First-principles data

Formula & Symmetry & System & Theory & Remark & (+1/0) donor level above the valence band [eV] & Donor ionization energy (+1/0) [eV] \\
\hline
CsTmS$_{2}$ & R$\bar{3}$m & F$_{S}$ & HSE06 & 4f levels left out & 2.95 & 0.05 \\